{"compound": "Pb₂TeS", "space_group": "Fmmm", "method": "LDA", "unit cell volume [Å³]": 856.9, "number of formula units Z": 8}
{"compound": "SnGe", "space_group": "F-43m", "method": "SevenNet-l3i5 (machine-learned potential)", "unit cell volume [Å³]": 231.4, "number of formula units Z": 4, "volume per atom [Å³]": 28.92}
{"compound": "Zn2O", "space_group": "Cmc21", "method": "r2SCAN", "unit cell volume [Å³]": 2011, "number of formula units Z": 52, "volume per atom [Å³]": 12.89}
{"compound": "MgPtAl5", "space_group": "P4/mmm", "method": "PBEsol", "unit cell volume (7 atoms) [Å³]": 121.0}
{"compound": "Cu₂HgGeTeS₃", "space_group": "Cm", "method": "r2SCAN+rVV10", "volume of the conventional unit cell (Z = 2) [Å³]": 345.4}
{"compound": "Sc₂C", "space_group": "P-3m1", "method": "r2SCAN", "unit cell volume [Å³]": 54.09, "number of atoms in the cell": 3, "volume per atom [Å³]": 18.03}
{"compound": "TaHfSe4", "space_group": "P2/m", "method": "HSE06+D3(BJ)", "unit cell volume [Å³]": 130.2, "number of atoms in the cell": 6}
{"compound": "Zr₂TiCu", "space_group": "P4/mmm", "method": "SOGGA", "conventional cell volume (Z = 1) [Å³]": 72.05}
{"compound": "CdPSeTe₂", "space_group": "C2/m", "method": "PBEsol+D3(BJ)", "cell volume (Z = 4) [Å³]": 516.4}
{"compound": "Cu5Te2Br", "space_group": "P212121", "method": "r2SCAN", "unit cell volume (Z = 8) [Å³]": 1233}
{"compound": "CsLi4Cl5", "space_group": "Amm2", "method": "r2SCAN", "unit cell volume [Å³]": 468.4, "number of atoms in the cell": 20}
{"compound": "Ti₂TaNbCu₈", "space_group": "C2/m", "method": "PBEsol", "remark": "doubtful: it relaxed to a cell whose proportions differ from the given one's by over 8%", "unit cell volume [Å³]": 311.8, "number of atoms in the cell": 24}
{"compound": "FeCoNiAu₃", "space_group": "Pm", "method": "EAM (force field)", "remark": "doubtful: it relaxed to a cell whose proportions differ from the given one's by over 8%", "unit cell volume [Å³]": 84.68, "number of atoms in the cell": 6, "volume per atom [Å³]": 14.11}
{"compound": "InNbO4", "space_group": "F-43m", "method": "HSE06", "cell volume [Å³]": 699.3, "number of atoms in the cell": 24, "volume per atom [Å³]": 29.14}
{"compound": "Ca₃SnPb₂Se₆", "space_group": "C2/m", "method": "rev-vdW-DF2", "cell volume V (24 atoms) [Å³]": 674.9, "volume per atom [Å³]": 28.12}
{"compound": "Ca₂Rh₁₂Sb₇", "space_group": "P-6", "method": "r2SCAN", "unit cell volume [Å³]": 381.4, "number of atoms in the cell": 21, "volume per atom [Å³]": 18.16}